Computed values

DFT-r2SCAN predicts that Ni$_{2}$In$_{3}$ (space group #164) has an interband ε2 (3 eV) of 13 and an interband ε2 (5 eV) of 8.5.

DFT-r2SCAN gives SrPt$_{2}$In$_{5}$ (space group #71) a states at the Fermi level of 0.27 per eV per atom.

DFT-r2SCAN gives Ru7IrO16 (space group Immm) a mean Bader charge (Ru) of 1.88 e, a mean Bader charge (Ir) of 1.90 e and a mean Bader charge (O) of -0.94 e.

r2SCAN + SOC gives electrons in BaSr2MgSi2O8 (space group P-3m1) a highest power factor over relaxation time (300 K) of 2.7 ×10¹⁰ W/(m K² s), a highest power factor over relaxation time (600 K) of 8.9 ×10¹⁰ W/(m K² s) and a highest power factor over relaxation time (900 K) of 24 ×10¹⁰ W/(m K² s).